Q: What does PBEsol+DMFT give for tetragonal Sc2HfVO (scandium hafnium vanadium oxide) (P4/mmm) (remark: not the ground state)?
A: The γel is 43.045 mJ/(mol K²).

Q: What does r2SCAN give for monoclinic intermetallic Sr3Ag4Al2 (C2/m)?
A: The energy above the convex hull is 36 meV/atom, the cohesive energy per atom is 2.93 eV atom⁻¹, the density of states at the Fermi level is 0.54 per eV per atom, the bare linear specific-heat coefficient γb is 11.52 mJ/(mol K²) and the crystal density is 5.30 g/cm3.

In experiments on MoC (phase not stated), the Sommerfeld coefficient is 4.4 mJ/(mol K²) (nearly stoichiometric, composition closest to 1:1).
Q: What does PBEsol+DMFT give for γ-molybdenum monocarbide (MoC)?
A: The γel is 1.030 mJ/(mol K²).

Q: What does r2SCAN+rVV10 give for orthorhombic Rb2MnAlSe4 (rubidium manganese aluminum selenide) (Fddd)?
A: The energy above the convex hull is 74 meV/atom, the cohesive energy per atom is 3.62 eV atom⁻¹, the density of states at the Fermi level is 0.28 per eV per atom, the bare linear specific-heat coefficient γb is 5.28 mJ/(mol K²) and the crystal density is 3.89 g/cm3.